Simulation summary

Task: estimate the r²SCAN result for Au$_4$InSnBi$_2$ (Imma).
Answer: states at Fermi level with spin-orbit coupling 0.45 per eV per atom

Q: What does r²SCAN give for Sc$_3$PdSi$_3$ (C2/m)?
A: The resistivity times mean free path along worst axis is 34.5 ×10⁻¹⁶ Ω m².

Task: estimate the r²SCAN result for LiTbSe$_2$ (R$\bar{3}$m).
Answer: mean phonon frequency (Li) 177 cm-1, mean phonon frequency (Tb) 104 cm-1 and mean phonon frequency (Se) 134 cm-1

Task: estimate the r²SCAN result for SrCu$_4$Zn$_9$ (I4/mcm).
Answer: energy of formation -0.19 eV/atom

Task: estimate the r²SCAN+rVV10 result for Am$_2$AtBr$_3$ (P6$_3$mc).
Answer: volume 37.2 Å³/atom

Q: What does PBEsol+D3(BJ) give for an atomically thin sheet of SnZnTe$_2$ (P6$_3$mc) (2 monolayers)?
A: The cleavage energy is 0.69 J/m2.

Q: What does HSE06 with spin–orbit coupling give for tetragonal CsAuCl3 perovskite (I4/mmm)?
A: The undoped Seebeck coefficient (a, 600 K) is -92 μV/K, the undoped Seebeck coefficient (a, 900 K) is -69 μV/K, the undoped Seebeck coefficient (c, 600 K) is 958 μV/K and the undoped Seebeck coefficient (c, 900 K) is 694 μV/K.

Task: estimate the r²SCAN+rVV10 result for a-Si$_{25.8}$Al$_{9.1}$O$_{65.2}$ (remark: a learned potential made the glass; the cells have voids).
Answer: electronic dielectric constant 2.25 and static dielectric constant 4.35

Q: What does r²SCAN give for rock salt gallium nitride (-2% isotropic strain within the (111) plane)?
A: The lowest optical phonon at the zone centre (negative if imaginary) is 294.3 cm⁻¹.

Q: What does HSE06 give for substitutional Bi on Ge or Si sites at the Si$_{0.75}$Ge$_{0.25}$/Si(110) interface (2D concentration of 1.19×10¹⁴ atoms per cm²) (remark: the alloy is an ordered stand-in)?
A: The segregation energy (from the interior of Si) is -0.02 eV, the segregation energy (from the interior of Si0.75Ge0.25) is -0.01 eV and the partition energy (inside Si0.75Ge0.25 less inside Si) is -0.01 eV.

Task: estimate the BEEF-vdW result for Na$_2$AgAuPb$_2$Se$_4$ (P$\bar{1}$).
Answer: volume 29.0 Å³/atom

Task: estimate the SOGGA result for Ba3MgO (Pm-3m) (-2% biaxial strain in the (001) plane).
Answer: volume 32.5 Å³/atom

Q: What does AM05 give for ZrNi$_6$Si$_4$ (P$\bar{6}$m2) (remark: doubtful: it includes the strain energy of another functional's geometry)?
A: The energy of formation is -0.76 eV/atom.

Q: What does r²SCAN give for VMnRuPt (Pmmm)?
A: The sizes of spin moments (with spin-orbit coupling, V) is 1.29 μB, the sizes of spin moments (with spin-orbit coupling, Mn) is 3.62 μB, the sizes of spin moments (with spin-orbit coupling, Ru) is 0.59 μB and the net spin moment (with spin-orbit coupling) is 2.94 μB per formula unit.

Q: What does r²SCAN+U give for CoAlF6 (#2)?
A: The nearest neighbours (Al–F) is 1.79 Å and the nearest neighbours (Co–F) is 1.90 Å.

Task: estimate the PBEsol result for SrCa$_5$O$_6$ (C2/m) (-1% isotropic strain within the (001) plane) (remark: without LO-TO splitting).
Answer: top optical phonon 477 cm-1

Q: What does r²SCAN give for Ti$_3$Nb$_3$Ge$_4$ (Amm2)?
A: The colour CIELAB (L*) is 76, the colour CIELAB (a*) is 1, the colour CIELAB (b*) is 2 and the colour CIELAB (C*) is 2.

Q: What does r²SCAN+rVV10 give for LaNi12B6 (Cmc21)?
A: The spin moment of Ni is 0.00 μB.

Q: What does r²SCAN+rVV10 give for SrSnBr$_4$ (P2/m)?
A: The field gradient Vzz (Sr) is 2.45 ×10²¹ V/m², the field gradient's asymmetry (Sr) is 0.29, the quadrupole coupling size (Sr) is 18.1 MHz, the highest NQR line (Sr) is 3.00 MHz, the field gradient Vzz (Sn) is 2.54 ×10²¹ V/m² and the field gradient's asymmetry (Sn) is 0.04.

Task: estimate the r²SCAN+rVV10 with HSE06 band edges result for a native aluminum interstitial in CuAu-I In$_{0.5}$Al$_{0.5}$As (remark: further charges may be stable).
Answer: zero phonon line (electron capture at charge +3) 0.84 eV, relaxation energy (electron capture at charge +3) 0.06 eV, emission peak if radiative (electron capture at charge +3) 0.78 eV and emission width at 300 K (electron capture at charge +3) 0.14 eV

Q: What does r²SCAN+DMFT at 600 K with no U on the anions and a fixed double counting give for Mn$_5$FeAs$_4$ (P$\bar{4}$m2) (double counting: fixed, bands: r2scan, kelvin: 600, wavelength: 5000)?
A: The paramagnet's gap in DMFT's optics is 0.0 eV, the reflectance at 5000 nm by DMFT is 71 %, the absorption coefficient at 5000 nm by DMFT is 14.6 per μm, the weight of the conductivity under 0.5 eV by DMFT, as a share of the bands' is 36 %, the solar absorptance of a flat surface by DMFT is 52 % and the daylight transmittance of a metal's 10 nm film by DMFT is 34 %.

Q: What does PBEsol give for Ti$_3$Cu$_4$ (I4/mmm) ([110] axis strained uniaxially by -1.5%)?
A: The lattice constant a is 3.073 Å, the lattice constant c is 19.75 Å, the density is 7.086 g/cm³, the mean distance to the nearest neighbour is 2.536 Å, the shortest distance from Ti to its first shell of neighbours is 2.566 Å and the longest distance from Ti to its first shell of neighbours is 3.128 Å.
As measured, unstrained Ti3Cu4 (Ti3Cu4 type, I4/mmm) has a = 3.126 Å.

Q: What does r²SCAN with spin–orbit coupling give for YFe5B2 (Immm)?
A: The spin magnetisation is 1.31 T.

Task: estimate the HSE06 with spin–orbit coupling result for CB electrons in beta-selenium dioxide.
Answer: highest power factor over relaxation time (300 K) 16 ×10¹⁰ W/(m K² s), highest power factor over relaxation time (600 K) 36 ×10¹⁰ W/(m K² s) and highest power factor over relaxation time (900 K) 48 ×10¹⁰ W/(m K² s)